DFT results

formula	symmetry	case	method	result
CdSnGeSbP	P1	element: Cd	r2SCAN, harmonic	vibrational entropy S_vib at 298 K (r2SCAN) 201.5 J/(mol K); Cd phonon band center from r2SCAN 83 cm⁻¹; r²SCAN average force constant of cadmium 65 N/m
Co3Mn10N13	R3m	-	r2SCAN, harmonic	vibrational entropy S_vib at 298 K (r2SCAN) 497 J/(mol K); r2SCAN maximum zone-center phonon frequency without the nonanalytic correction 653 cm⁻¹; r2SCAN imaginary soft-mode frequency (most negative value, 0 if none) 0 cm⁻¹; r2SCAN wavenumber of the lowest Γ-point optical phonon (negative when imaginary) 36 cm⁻¹; mean phonon wavenumber at the r²SCAN level 330 cm⁻¹; r2SCAN ZPE 61.4 meV/atom
CaNi2O4	P21/m	-	harmonic phonons (r2SCAN, with PBEsol+U's Born charges)	vibrational entropy S_vib at 298 K (r2SCAN) 113.4 J/(mol K); isochoric heat capacity at 298 K from r2SCAN harmonic lattice dynamics 131.6 J/(mol K); r2SCAN maximum zone-center phonon frequency without the nonanalytic correction 601 cm⁻¹; r2SCAN imaginary soft-mode frequency (most negative value, 0 if none) 0 cm⁻¹; r2SCAN wavenumber of the lowest Γ-point optical phonon (negative when imaginary) 163 cm⁻¹; mean phonon wavenumber at the r²SCAN level 375 cm⁻¹
CrMnB3	Cmcm	-	r2SCAN, harmonic	vibrational entropy S_vib at 298 K (r2SCAN) 62.0 J/(mol K); r2SCAN maximum zone-center phonon frequency without the nonanalytic correction 952 cm⁻¹; r2SCAN imaginary soft-mode frequency (most negative value, 0 if none) 0 cm⁻¹; r2SCAN wavenumber of the lowest Γ-point optical phonon (negative when imaginary) 179 cm⁻¹; mean phonon wavenumber at the r²SCAN level 486 cm⁻¹; r2SCAN ZPE 90.4 meV/atom